Computed values

Crystal  Symmetry  Method  Remark  Net magnetic moment [μB/formula unit]
rock-salt LuS  Fm-3m  r2SCAN  -  0.00
monoclinic silver nickel chloride (Ag2NiCl6)  C2/m, #12  r2SCAN  -  0.34
monoclinic lead scandium hafnium nitride (Pb6Sc7Hf8N12)  C2/m, #12  r2SCAN  -  0.00
CrTaF6  P4/mmm  LDA  another spin order may be lower  2.70
monoclinic hafnium vanadium telluride (Hf2VTe6)  C2/m, #12  MGGAC  other calculations of this phase find no net moment  1.65
monoclinic sodium yttrium mercury oxide (NaYHg2O4)  C2/m, #12  r2SCAN  -  0.00
orthorhombic potassium lithium oxide (KLiO)  Cmce, #64  PBE0  -  0.00
orthorhombic cesium lanthanum yttrium chloride (Cs2La3YCl14)  Cmcm, #63  r2SCAN  -  0.00